## Ra2Eu(BO3)2 (#12)
DFT (r2SCAN) results
electrons per atom (filled shells, O 2p): 5.0
band centre from the Fermi level (filled shells, O 2p): -6.27 eV

## TaMnRuSn (F-43m)
DFT (r2SCAN) results
electrons per atom (filled shells, Ta 5d): 3.9
band centre from the valence band top (filled shells, Ta 5d): -3.39 eV
electrons per atom (filled shells, Mn 3d): 6.1
band centre from the valence band top (filled shells, Mn 3d): -1.62 eV
electrons per atom (filled shells, Ru 4d): 7.5
band centre from the valence band top (filled shells, Ru 4d): -3.30 eV

## Y2CoIrGa (#44)
DFT (r2SCAN) results
electrons per atom (filled shells, Y 4d): 2.1
band centre from the Fermi level (filled shells, Y 4d): -2.40 eV
electrons per atom (filled shells, Co 3d): 7.8
band centre from the Fermi level (filled shells, Co 3d): -1.86 eV
electrons per atom (filled shells, Ir 5d): 8.1
band centre from the Fermi level (filled shells, Ir 5d): -2.83 eV

## LaRhGeN (#129)
DFT (r2SCAN) results
electrons per atom (filled shells, La 5d): 1.6
band centre from the Fermi level (filled shells, La 5d): -3.22 eV
electrons per atom (filled shells, La 4f): 0.2
band centre from the Fermi level (filled shells, La 4f): -2.42 eV
electrons per atom (filled shells, Rh 4d): 8.4
band centre from the Fermi level (filled shells, Rh 4d): -2.86 eV

## ScMnCoSi2 (#119)
DFT (r2SCAN) results
electrons per atom (filled shells, Si 3p): 3.2
band centre from the Fermi level (filled shells, Si 3p): -3.81 eV

## CoSb2O3Br2 (#2)
r2SCAN+U+rVV10 results
electrons per atom (filled shells, O 2p): 5.1
band centre from the valence band top (filled shells, O 2p): -3.82 eV
electrons per atom (filled shells, Br 4p): 5.5
band centre from the valence band top (filled shells, Br 4p): -1.86 eV

## ZrCoIn5 (#123)
DFT (r2SCAN) results
electrons per atom (filled shells, In 5p): 2.1
band centre from the Fermi level (filled shells, In 5p): -3.87 eV

## RbGaCl4 (Pnma)
r2SCAN+rVV10 results
electrons per atom (filled shells, Rb 4p): 6.0
band centre from the valence band top (filled shells, Rb 4p): -8.27 eV
electrons per atom (filled shells, Ga 4s): 0.8
band centre from the valence band top (filled shells, Ga 4s): -7.44 eV
electrons per atom (filled shells, Ga 4p): 1.5
electrons per atom (filled shells, Cl 3p): 5.5

## Na4BaSi2Se6 (#5)
r2SCAN+rVV10 results
electrons per atom (filled shells, Ba 5p): 6.0
band centre from the valence band top (filled shells, Ba 5p): -12.11 eV
electrons per atom (filled shells, Si 3p): 2.4
electrons per atom (filled shells, Se 4p): 5.0
band centre from the valence band top (filled shells, Se 4p): -1.61 eV

## NiPt2 (#14)
DFT (r2SCAN) results
electrons per atom (filled shells, Ni 3d): 8.7
band centre from the Fermi level (filled shells, Ni 3d): -2.25 eV
electrons per atom (filled shells, Pt 5d): 9.0
band centre from the Fermi level (filled shells, Pt 5d): -3.59 eV

## Ba4PS2 (#63)
r2SCAN+rVV10 results
electrons per atom (filled shells, Ba 5p): 6.0
band centre from the Fermi level (filled shells, Ba 5p): -14.28 eV
electrons per atom (filled shells, P 3p): 4.9
band centre from the Fermi level (filled shells, P 3p): -1.91 eV
electrons per atom (filled shells, S 3p): 5.5
band centre from the Fermi level (filled shells, S 3p): -3.67 eV

## MgAl2(AsO4)2(OH)2·8H2O (#2)
DFT (r2SCAN) results
electrons per atom (filled shells, As 4p): 1.2
band centre from the valence band top (filled shells, As 4p): -4.41 eV
electrons per atom (filled shells, O 2p): 5.1
band centre from the valence band top (filled shells, O 2p): -2.87 eV